Computed values

Compound	Symmetry	Functional	Remark	Net moment [μB per atom]
rubidium silver neptunium telluride (Rb$_{2}$Ag$_{2}$NpTe$_{4}$)	C2/m, No. 12	r2SCAN+rVV10	-	0.00
Cs2WBrF6	C2/m	r2SCAN+U	-	0.10
Ta-Ru compound TaRu$_{2}$	Pnma, No. 62	DFT-r2SCAN	-	0.00
AgHf(BO3)2	C2/c	DFT-r2SCAN	-	0.00
Mn-Rh compound Mn$_{5}$Rh	Amm2, No. 38	DFT-r2SCAN	-	0.00
tephroite (Mn$_{2}$SiO$_{4}$)	-	vdW-DF-cx	in its own antiferromagnetic order	0.00
barium aluminum sulfide (BaAl$_{4}$S$_{7}$)	Pmn2$_{1}$, No. 31	DFT-r2SCAN	-	0.00
CuGeF$_{6}$	I4/mmm, No. 139	DFT-r2SCAN	-	0.12
Ir-Pt compound IrPt	P4/nmm, No. 129	DFT-r2SCAN	-	0.00
calcium iron oxide (Ca$_{2}$Fe$_{2}$O$_{5}$)	Fmmm, No. 69	r2SCAN+U	-	0.00
Co2NiAl	R3m	DFT-r2SCAN	-	0.95
terbium mercury oxide (Tb$_{2}$HgO$_{4}$)	C2/m, No. 12	r2SCANh	4f moments left out	0.00
HfNiTeO$_{6}$	P$\bar{3}$1c, No. 163	r2SCAN+U	-	0.00
AgHg2F6	P42/mnm	DFT-r2SCAN	-	0.00
lead scandium ruthenium oxide (PbSc$_{2}$RuO$_{6}$)	R3, No. 146	LDA+SOC	-	0.20
Rh-Cu compound Rh$_{3}$Cu$_{5}$	Cmmm, No. 65	DFT-r2SCAN	-	0.28
MnFe5PtNi	Amm2	DFT-r2SCAN	-	2.40
scandium chromium iron carbide (ScCrFe$_{2}$C)	P4/mmm, No. 123	DFT-PBEsol	doubtful	0.47
Mn-Ir compound MnIr$_{3}$	P6$_{3}$/mmc, No. 194	DFT-r2SCAN	-	0.00
α-AgSO$_{4}$	C2/c, No. 15	DFT-r2SCAN	-	0.00
LaHf2Sn	Cmcm	DFT-r2SCAN	-	0.00
Mn$_{3}$Li$_{8}$Si$_{4}$O$_{15}$	Cm, No. 8	r2SCAN+U	the magnetic order is undecided	0.17
Zr-Co-Ni compound Zr$_{2}$CoNi	P2$_{1}$/m, No. 11	DFT-r2SCAN	-	0.00
AgFeSe$_{2}$O$_{8}$	C2/m, No. 12	r2SCAN+U	-	0.00